Calculated properties

AgCu2Sn (F-43m) by DFT-LDA → unit cell volume (Z = 4) 238.7 Å³
Ir3Rh5 intermetallic (P4/mmm, no. 123) by SevenNet-l3i5 (machine-learned potential) → unit cell volume 115.3 Å³, number of formula units Z 1
V6GeSi (Pm-3) by LAK → unit cell volume 108.2 Å³, number of formula units Z 1
LaMg3Sb3 (lanthanum magnesium antimonide) (P63/mmc, no. 194) by HSEsol → cell volume (14 atoms) 424.9 Å³
HfIr2In intermetallic (I4/mmm, no. 139) by DFT-LDA → cell volume V (8 atoms) 130.4 Å³
Co2MnNi2Pt2Ru (P4/mmm, no. 123) by r2SCAN meta-GGA → unit-cell volume 204.3 Å³, number of formula units Z 2
AlSc7N8 (aluminum scandium nitride) (R-3m, no. 166) by r2SCAN meta-GGA → unit cell volume (hexagonal axes, 48 atoms) 531.1 Å³, volume per atom 11.06 Å³
Ru2CuAl3 intermetallic (Cmmm, no. 65) by HSE06 hybrid DFT → unit cell volume 156.7 Å³, number of formula units Z 2, volume per atom 13.06 Å³